{"compound": "Ru7Co", "space_group": "No. 225", "method": "PET-OMat-S (machine-learned potential)", "cell volume per atom [Å³ per atom]": 13.4}
{"compound": "melilite-type Y2Be2GeO7", "method": "r²SCAN", "distance between the nearest beryllium and oxygen atoms [Å]": 1.56, "distance between the nearest germanium and oxygen atoms [Å]": 1.74, "distance between the nearest yttrium and oxygen atoms [Å]": 2.25}
{"compound": "Li4UO5", "space_group": "No. 87", "method": "r²SCAN", "298 K rms displacement ⟨u_c²⟩^(1/2) of lithium atoms [Å]": 0.144, "u_rms of Li perpendicular to c at 298 K [Å]": 0.120, "298 K rms displacement ⟨u_c²⟩^(1/2) of uranium atoms [Å]": 0.054, "u_rms of U perpendicular to c at 298 K [Å]": 0.061, "298 K rms displacement ⟨u_c²⟩^(1/2) of oxygen atoms [Å]": 0.099, "u_rms of O perpendicular to c at 298 K [Å]": 0.088}
{"compound": "ZnPtO3", "space_group": "No. 148", "system": "electrons in the conduction band", "method": "r²SCAN with spin–orbit coupling", "largest ratio of power factor to scattering time at room temperature [×10¹⁰ W/(m K² s)]": 23, "largest ratio of power factor to scattering time at 600 K [×10¹⁰ W/(m K² s)]": 43, "largest ratio of power factor to scattering time at 900 K [×10¹⁰ W/(m K² s)]": 52}
{"compound": "BeSiAsP", "space_group": "No. 9", "system": "O incorporated on the P sublattice (O_{P}), at the defect's most favorable μ limit", "method": "r²SCAN with HSE06 band edges", "defect formation energy with E_F halfway between the VBM and CBM [eV]": 3.30}
{"compound": "Pd4ZnAl", "space_group": "Pnma", "method": "r²SCAN", "ΔH_f [eV/atom]": -0.62}
{"compound": "CsSn2Br5", "space_group": "No. 140", "system": "positive charge carriers (holes)", "method": "r²SCAN with spin–orbit coupling", "Seebeck coefficient (1e+18 cm⁻³ doping, 600 K) [μV K⁻¹]": 769, "Seebeck coefficient (1e+19 cm⁻³ doping, 600 K) [μV K⁻¹]": 571, "Seebeck coefficient (1e+20 cm⁻³ doping, 600 K) [μV K⁻¹]": 372, "Seebeck coefficient (1e+21 cm⁻³ doping, 600 K) [μV K⁻¹]": 174}
{"compound": "HgGeSe", "space_group": "No. 11", "method": "WC", "theoretical bandgap energy [eV]": 0.00}
{"compound": "BaPdZn2", "space_group": "No. 166", "method": "HSE06", "lowest zone-center optical phonon frequency (negative if imaginary) [cm⁻¹]": 46.78}
{"compound": "Ta2MoRh", "space_group": "No. 225", "method": "r²SCAN", "ΔH_f [eV/atom]": -0.34}
{"compound": "Ni4AlGe3", "space_group": "Cm", "method": "r²SCAN", "bulk elastic modulus [GPa]": 155}
{"compound": "Ba3Ti20O40", "space_group": "No. 12", "method": "r²SCAN+U", "mean atoms-in-molecules (AIM) charge on Ba [e]": 1.71, "mean atoms-in-molecules (AIM) charge on Ti [e]": 2.29, "mean atoms-in-molecules (AIM) charge on O [e]": -1.27}